First-principles data

Ti3Mn3InP (Amm2); PBEsol; unit cell volume (16 atoms): 216.3 Å³
CdNbPd2 (P4/mmm); PBEsol; unit cell volume: 64.41 Å³; number of atoms in the cell: 4
SrPtGa3 (Cmcm); PBEsol; unit cell volume (20 atoms): 394.4 Å³
Zr4CuGa (P4/mcc); r²SCAN+rVV10; unit cell volume: 234.7 Å³; number of atoms in the cell: 12